RbK2ReO4 in I-4, biaxial ε∥ = -0.8%, (001) plane
functional: PBEsol
lowest optical phonon at the zone centre (negative if imaginary): 71.00 cm⁻¹

amorphous Zr2Al2O7, Si on O's site, mean over sites
functional: HSE06
remark: this method missed its lab check; a learned potential made the glass; only 1 of 6 sites gave a value
vertical level above valence band (charge +2 to +1): 4.66 eV
vertical level below conduction band (charge +2 to +1): 0.40 eV